DFT results

## O6 V2 W1 (P4_2/mnm)
r2SCAN meta-GGA results
formation energy per atom: -2.54 eV/atom

## CsRhF6 (R-3)
r2SCAN shifted to the HSE06 gap results
calculated excess of the optical onset over the energy gap: 0.05 eV
E_onset (direct absorption, α = 10/μm): 2.08 eV
limiting efficiency of a 0.5-micrometre-thick solar cell based on the direct absorption spectrum: 6.5 %